Calculated properties

- ordered Ba0.5Sr0.5O in P-6m2, (11-20) surface, film 9.1 angstroms in thickness: HSE06 hybrid DFT surface electron affinity 1.16 eV
- ilmenite-type ZnGeO3 in R-3: r2SCAN meta-GGA cell volume per atom 9.9 A^3/atom
- Sc5Bi2 in Pnma: DFT (PBEsol) (remark: the magnetic order is undecided) highest magnetic moment on any atom 0.17 μ_B, magnetization 0.00 T, magnitude of the spin polarization at the Fermi level 0.00 %, E(lowest non-FM order) − E(FM) 0.0 meV per magnetic atom
- AsBi2Te in R-3m: PBEsol + SOC TCR at 300 K 0.34 % per K, resistivity ρ at T = 77 K 6.3 micro-ohm cm, 8 nm wire resistivity at 300 K along the best of three axes 39 micro-ohm cm, current-weighted carrier mean free path ℓ (300 K) 4.7 nm, Drude relaxation time at 300 K 4.3 fs, electronic part of the thermal conductivity at 300 K derived from the electrical resistivity via the W–F law 26 W/m·K